Calculated properties

Al2Mg6N [Fm-3m] / MS0 / volume of the conventional unit cell (36 atoms) 650.9 Å³
Cu2Se [Pn-3m] / WC / unit cell volume 141.1 Å³ / number of atoms in the cell 6
GaCuBr4 [C2] / HSE06 / volume of the unit cell 390.6 Å³ / number of atoms in the cell 12
Ir3V [I4/mmm] / PET-MAD-S 1.6 (machine-learned potential) / volume of the unit cell (Z = 2) 111.4 Å³
CuLiS [P4/nmm] / r²SCAN / cell volume V (Z = 2) 83.64 Å³
ScY3H [Pm-3m] / r2SCAN+rVV10 / unit-cell volume (Z = 1) 120.2 Å³
V2Ba3O7 [I4/mmm] / r²SCAN / conventional cell volume 331.0 Å³ / number of formula units Z 2
Cu2Ti3Hf2 [R3m] / r²SCAN / unit cell volume (hexagonal axes, 21 atoms) 356.4 Å³
IrRuTeO6 [P21] / r2SCAN+rVV10 / conventional cell volume 840.2 Å³ / number of formula units Z 8 / volume per atom 11.67 Å³
BiPrSe2 [R-3m] / r2SCAN+rVV10 / unit-cell volume (hexagonal axes) 407.2 Å³ / number of formula units Z 3
Co2Fe3Mn3 [P-4m2] / PET-OMat-S (machine-learned potential) / volume of the unit cell (8 atoms) 90.97 Å³ / volume per atom 11.37 Å³
Os7Yb4Ge6 [Im-3m] / r²SCAN / unit cell volume (Z = 2) 565.8 Å³
NbScSe2 [P-6m2] / r²SCAN / volume of the unit cell 75.36 Å³ / number of formula units Z 1
GaInB2N4 [Amm2] / PET-OMat-S+D3(BJ) (machine-learned potential) / unit cell volume 148.5 Å³ / number of atoms in the cell 16 / volume per atom 9.282 Å³
Ca2Au6GeSi [Pmmn] / r²SCAN / cell volume 431.2 Å³ / number of formula units Z 2 / volume per atom 21.56 Å³
SnSiO4 [Pmn21] / rigid-ion Morse (force field) / conventional cell volume (12 atoms) 121.5 Å³
rock-salt CrN [Fm-3m] / r²SCAN / volume of the unit cell 71.04 Å³ / number of formula units Z 4
V8Nb7AsO32 [P1] / r2SCAN+U / unit cell volume (Z = 1) 514.6 Å³
pyrite-type platinum diantimonide / LAK / cell volume 291.1 Å³ / number of atoms in the cell 12
magnesium metastannate (MgSnO3) [R32] / LDA / unit cell volume (hexagonal axes, Z = 6) 335.9 Å³
Pt5Sr [P6/mmm] / MACE-MPA-0 (machine-learned potential) / unit-cell volume 115.2 Å³ / number of formula units Z 1
WHfO5 [Pm] / RPBE / conventional cell volume (7 atoms) 99.75 Å³ / volume per atom 14.25 Å³
RePtN2 [P63/mmc] / PBEsol / unit-cell volume (8 atoms) 87.76 Å³
NbHfO4 [I41/a] / SevenNet-0 (machine-learned potential) / conventional cell volume 270.1 Å³ / number of formula units Z 4